Simulation summary

Calculations on tetragonal FePt(001) on a tetragonal InGaP<sub>2</sub>(112) [zincblende (110)] substrate with r2SCAN+rVV10 yield a shortest distance across of 2.28 Å and an interface dipole of -0.0903 eV.
With r2SCAN+rVV10, we obtain for bcc Li(110) on a monoclinic PbTi<sub>3</sub>O<sub>7</sub>(001) substrate a shortest distance across of 1.76 Å and an interface dipole of -0.331 eV.
With r2SCAN+rVV10, we obtain for cubic VN(100) on a rocksaline MgMoN<sub>2</sub>(10-12) substrate a shortest distance across of 2.00 Å and an interface dipole of -0.60 eV.
Calculations on monoclinic ZrTe<sub>3</sub>(10-1) on a cubic CaF<sub>2</sub>(110) substrate with r2SCAN+rVV10 yield a shortest distance across of 3.01 Å and an interface dipole of 0.380 eV.
Calculations on trigonal NiTe<sub>2</sub>(0001) on an orthorhombic Ta<sub>3</sub>I<sub>7</sub>(001) substrate with r2SCAN+rVV10 yield a shortest distance across of 3.52 Å and an interface dipole of 0.02 eV.
Calculations on Fd-3m Mg2GeO4(111) on P-3m1 TiS2(0001) with r2SCAN+rVV10 yield a shortest distance across of 1.60 Å.
With r2SCAN+rVV10, we obtain for P63/mmc Ti(10-10) on P-3m1 CaZn2As2(10-11) a shortest distance across of 2.48 Å and an interface dipole of 0.54 eV.
Calculations on rhombohedral InGaZnO<sub>4</sub>(11-20) on a trigonal SiO<sub>2</sub>(10-10) substrate with r2SCAN+rVV10 yield a shortest distance across of 1.61 Å and an interface dipole of -3.64 eV.
Calculations on α-Al(100) on a zircon-type HfSiO<sub>4</sub>(101) substrate, coincidence cell 3 with r2SCAN+rVV10 yield a shortest distance across of 1.79 Å and an interface dipole of 1.37 eV.
With r2SCAN+rVV10, we obtain for tetragonal Nb<sub>21</sub>S<sub>8</sub>(110) on a cubic LiI(100) substrate a shortest distance across of 2.83 Å.
With r2SCAN+rVV10, we obtain for Pnma NiSi(001) on I-42d CuGaTe2(110) a shortest distance across of 2.34 Å and an interface dipole of 0.0784 eV.
Calculations on fcc Rh(110) on an antiperovskite Sr<sub>3</sub>BiN(110) substrate with r2SCAN+rVV10 yield a shortest distance across of 1.88 Å and an interface dipole of 3.13 eV.
Calculations on monoclinic NbSb<sub>2</sub>(20-1) on a rhombohedral AgScO<sub>2</sub>(01-12) substrate with r2SCAN+rVV10 yield a shortest distance across of 2.06 Å and an interface dipole of 1.15 eV.
With r2SCAN+rVV10, we obtain for P63/mmc RhTe(10-10) on Ia-3 La2O3(110) a shortest distance across of 2.23 Å and an interface dipole of 1.63 eV.
Calculations on tetragonal TiAl<sub>3</sub>(001) on a cubic BaO(100) substrate with r2SCAN+rVV10 yield a shortest distance across of 1.91 Å and an interface dipole of 3.37 eV.
Calculations on P4/mmm TiAl(101) on P63mc AlN(11-20) with r2SCAN+rVV10 yield a shortest distance across of 1.97 Å and an interface dipole of 0.51 eV.
With r2SCAN+rVV10, we obtain for Pm-3m LaCd(111) on C2/c Nb2O5(100) a shortest distance across of 2.31 Å and an interface dipole of -2.40 eV.
Calculations on tetragonal TiAl<sub>3</sub>(112) on a tetragonal CaO<sub>2</sub>(001) substrate with r2SCAN+rVV10 yield a shortest distance across of 1.79 Å and an interface dipole of 1.14 eV.
With r2SCAN+rVV10, we obtain for NaCl-type ThSe(100) on a hexagonal InGaO<sub>3</sub>(11-20) substrate a shortest distance across of 2.21 Å and an interface dipole of -0.849 eV.
Calculations on hexagonal WC(10-11) on an orthorhombic Rb<sub>2</sub>PtS<sub>2</sub>(011) substrate with r2SCAN+rVV10 yield a shortest distance across of 2.52 Å and an interface dipole of 2.74 eV.
With r2SCAN+rVV10, we obtain for WC-type MoP(10-10) on a rhombohedral BaTiO<sub>3</sub>(11-20) substrate a shortest distance across of 1.62 Å and an interface dipole of 1.84 eV.
Calculations on L21 Co<sub>2</sub>FeAl(110) on an orthorhombic CaTiO<sub>3</sub>(001) substrate with r2SCAN+rVV10 yield a shortest distance across of 1.91 Å and an interface dipole of 1.14 eV.
With r2SCAN+rVV10, we obtain for TaN(11-20) [P-62m] on a cubic TaC(100) substrate a shortest distance across of 2.18 Å.
With r2SCAN+rVV10, we obtain for β-MoTe<sub>2</sub>(001) on a spinel ZnRh<sub>2</sub>O<sub>4</sub>(111) substrate a shortest distance across of 2.58 Å and an interface dipole of 0.393 eV.
With r2SCAN+rVV10, we obtain for P63/mmc AuSn(0001) on P6222 NbGe2(0001) a shortest distance across of 2.48 Å.
Calculations on P63/mmc Zr3Al3C5(0001) on P-4m2 Ga2AsP(100) [zincblende (110)] with r2SCAN+rVV10 yield a shortest distance across of 2.36 Å and an interface dipole of -1.63 eV.
With r2SCAN+rVV10, we obtain for I-4 Ni3P(110) on I-42m Cu2ZnSiTe4(001) a shortest distance across of 2.33 Å and an interface dipole of 0.71 eV.
Calculations on cubic TiIr<sub>3</sub>(111) on a rhombohedral MgPSe<sub>3</sub>(0001) substrate with r2SCAN+rVV10 yield a shortest distance across of 2.27 Å and an interface dipole of -0.00400 eV.
Calculations on α-Al(110) on a cubic Sc<sub>2</sub>O<sub>3</sub>(110) substrate with r2SCAN+rVV10 yield a shortest distance across of 1.82 Å and an interface dipole of 2.27 eV.
Calculations on orthorhombic CaAg(010) on a monoclinic MgWO<sub>4</sub>(010) substrate with r2SCAN+rVV10 yield a shortest distance across of 2.25 Å and an interface dipole of -0.64 eV.
With r2SCAN+rVV10, we obtain for hexagonal Hf(0001) on a rhombohedral Bi<sub>2</sub>Te<sub>3</sub>(0001) substrate a shortest distance across of 2.78 Å.
Calculations on hexagonal Ta<sub>2</sub>GaC(0001) on a cubic ZrO<sub>2</sub>(111) substrate with r2SCAN+rVV10 yield a shortest distance across of 2.15 Å and an interface dipole of 1.19 eV.